{"compound": "Rh(001) on top of CaMoO₄(001)", "method": "r2SCAN+rVV10", "remark": "this method failed a lab check: a work of adhesion's change between two substrates", "work of separation [J m-2]": 1.15, "metal–substrate work of adhesion Wa (not exceeding 2σ_metal) [J m-2]": 1.15, "wetting angle [degrees]": 129}
{"compound": "rhombohedral Au1 Pd3 Sb6 Te2", "space_group": "R3̄, No. 148", "method": "r2SCAN", "spectral position of the reflectivity minimum [nm]": 720, "R at the reflectance dip [%]": 58}
{"compound": "RhCu6Au2", "space_group": "Amm2", "method": "r2SCAN", "magnitude of ms(Rh) with SOC [μB]": 0.41, "total spin moment M_spin with spin–orbit coupling (SOC) [μB per formula unit]": 0.39}
{"compound": "monoclinic O2 S3 Sb2 Sr2", "space_group": "C2/m, No. 12", "system": "electrons in the conduction band", "method": "HSE06 + spin-orbit coupling", "absolute Seebeck coefficient S(T = 900 K) at doping level N = 1e+18 cm⁻³ [μV/K]": -649, "absolute Seebeck coefficient S(T = 900 K) at doping level N = 1e+19 cm⁻³ [μV/K]": -451, "absolute Seebeck coefficient S(T = 900 K) at doping level N = 1e+20 cm⁻³ [μV/K]": -259, "absolute Seebeck coefficient S(T = 900 K) at doping level N = 1e+21 cm⁻³ [μV/K]": -93}
{"compound": "cubic ordered Zr₀.₅Ti₀.₅Co", "space_group": "Fm3̄m, No. 225", "method": "EAM (force field)", "G_VRH [GPa]": 36.42, "Young's modulus (Voigt–Reuss–Hill average) [GPa]": 100.3, "elastic stiffness constant C11 [GPa]": 150.4, "elastic stiffness constant C12 [GPa]": 130.2, "elastic stiffness constant C44 [GPa]": 79.33, "Poisson's ratio (Voigt–Reuss–Hill average)": 0.378}
{"compound": "Cs2WO4", "space_group": "Pnma", "system": "(001) surface, ending in Cs over 2 O, from the bulk band edges", "method": "HSE06", "surface IP [eV]": 6.5}
{"compound": "orthorhombic Ni4 Si4 Ta3", "space_group": "Immm, No. 71", "method": "r2SCAN", "remark": "metallic, and in good metals electrons carry most of the heat", "B/G": 2.07, "longitudinal sound velocity [km s⁻¹]": 6.02, "S-wave velocity VS [km s⁻¹]": 3.26, "average acoustic velocity [km s⁻¹]": 3.64, "θ_Debye [K]": 461, "lower limit of lattice thermal conductivity [W/m-K]": 1.3}
{"compound": "tetragonal Mn₃Ga", "system": "under uniaxial strain of +2% in the [001] direction, other dimensions fixed", "method": "PBEsol", "softest optical mode frequency at q = 0 (negative if unstable) [cm⁻¹]": 161.0}
{"compound": "zavaritskite (BiOF)", "method": "r2SCAN", "number of electrons in occupied 6s states per Bi atom": 1.8, "occupied Bi 6s band center relative to the valence band maximum [eV]": -7.80, "number of electrons in occupied 6p states per Bi atom": 1.2, "occupied Bi 6p band center relative to the valence band maximum [eV]": -3.38, "number of electrons in occupied 2p states per O atom": 5.0, "occupied O 2p band center relative to the valence band maximum [eV]": -2.45}
{"compound": "RbTlCdBr4", "space_group": "P21/m", "method": "r2SCAN+rVV10", "ΔE_hull [meV/atom]": 49, "cohesive energy [eV atom⁻¹]": 2.76, "crystal density [g/cm3]": 4.85, "formation energy E_f calculated with spin–orbit coupling (SOC) [eV atom⁻¹]": -1.240}
{"compound": "cubic NbIr₃(110) on top of orthorhombic Sb₂S₃(100)", "method": "r2SCAN+rVV10 with HSE06 band edges", "remark": "this method failed a lab check: a barrier's change between two metals on one substrate", "n-type Schottky barrier [eV]": 0.953, "p-type Schottky barrier [eV]": 0.832}
{"compound": "hexagonal Al3 Fe1 Pd2 Ti3", "space_group": "P6̄2m, No. 189", "method": "r2SCAN", "shortest Ti–Fe bond length [Å]": 2.39, "shortest Pd–Al bond length [Å]": 2.70}